r²SCAN+rVV10 predicts that Ir3La8Te4S (space group R-3m, rhombohedral) has an energy above hull of 18 meV/atom, a cohesive energy of 5.87 eV/atom, a states at Fermi level of 0.75 per eV per atom, an unenhanced Sommerfeld coefficient of 28.2 mJ/(mol K²), a density of 7.67 g/cm³ and a formation energy with spin-orbit coupling of -1.492 eV/atom.

PBEsol+DMFT gives NiRuMo2Si2 (space group P-4m2, tetragonal) an electronic heat capacity coefficient γ of 21.630 mJ/(mol K²).

r²SCAN+U predicts that beta-VO5S (space group Pnma, orthorhombic) has an isochoric heat capacity (50 K) of 15.4 J/(mol K), an isochoric heat capacity (100 K) of 44.1 J/(mol K), an isochoric heat capacity (200 K) of 86.1 J/(mol K), an isochoric heat capacity (298 K) of 111.3 J/(mol K), an isochoric heat capacity (600 K) of 149.1 J/(mol K) and an isochoric heat capacity (1000 K) of 163.8 J/(mol K).

PBEsol+DMFT gives ordered Ta0.5Nb0.5Cr2 (space group F-43m, cubic) an electronic heat capacity coefficient γ of 9.885 mJ/(mol K²).